SbAsO4 (P2_1/m, #11) by r²SCAN+D4 → rigidity modulus 22 GPa, Young's modulus (Y) 54 GPa
Ba3Sn2O7 (Cmmm, #65), valence-band holes by r²SCAN + SOC → Seebeck coefficient at 900 K and a carrier concentration of 1e+18 cm⁻³ 855 μV/K, Seebeck coefficient at 900 K and a carrier concentration of 1e+19 cm⁻³ 657 μV/K, Seebeck coefficient at 900 K and a carrier concentration of 1e+20 cm⁻³ 459 μV/K, Seebeck coefficient at 900 K and a carrier concentration of 1e+21 cm⁻³ 267 μV/K
KAuS2 (P4/mbm, #127) by r²SCAN+rVV10 → cell volume per atom 24 Å^3/atom
Hf3GaCN (P-3m1, #164) by r²SCAN → calculated electronic band gap E_g with SOC included 0.00 eV
ScMn3Rh4 (Im-3m) by r²SCAN → dip position in the reflection spectrum 490 nm, R_min at the reflectivity dip 43 %
La3RhAuO (P21/m) by r²SCAN → formation energy per atom -1.6 eV/atom
MgNbRuNi (F-43m) by GGA-PBEsol → lowest zone-center optical phonon frequency (negative if imaginary) 172.1 cm-1, electron-phonon interaction constant lambda 0.505, electron mean free path at 300 K 2.973 nm
Pu3SnC (Pm-3m, #221) by r²SCAN → density of states at the Fermi energy 1.11 per eV per atom
Pd2AuBi2 (Immm, #71) by r²SCAN → Pd 4d PDOS at E_F (states/eV/Pd atom) 0.24, Au 5d PDOS at E_F (states/eV/Au atom) 0.10, Bi 6s PDOS at E_F (states/eV/Bi atom) 0.039, Bi 6p PDOS at E_F (states/eV/Bi atom) 0.52
strontium nitrate (Pa-3, #205), Y_Sr defect by r²SCAN with HSE06 band edges → number of unpaired spins in charge state +1 0.00, number of unpaired spins in charge state 0 1
rhombohedral beta-copper thiocyanate, H_i defect by HSE → (+/0) defect level above the top of the valence band 0.33 eV, (+/0) defect level below the bottom of the conduction band 3.09 eV, (0/−) defect level above the top of the valence band 1.07 eV, (0/−) defect level below the bottom of the conduction band 2.36 eV
PuB2O6 (C2, #5) by r²SCAN+rVV10 → effective mass of electrons along the crystallographic b axis 6.1 mₑ
NaSrCrF6 (P2_1/c, #14) by r²SCAN+U and HSE06 → position of the strongest infrared absorption band 515 cm-1, integrated intensity of the strongest infrared absorption band 466 km/mol, total IR intensity 2174 km/mol, highest infrared-active longitudinal optical mode frequency 629 cm-1
SrTi0.5Ru0.5O3 (Pm-3m, #221), random mixed crystal by r²SCAN → cell volume per atom 12 Å^3/atom
Bi7Ta3O18 (P1, #1), H_i defect, under the most favorable growth conditions for the defect by r²SCAN with HSE06 band edges → E_form (E_F at midgap) 0.47 eV
Ti4HfC4 (I4/m, #87) by MACE-MPA-0 (machine-learned potential) → formation energy per atom -0.9 eV/atom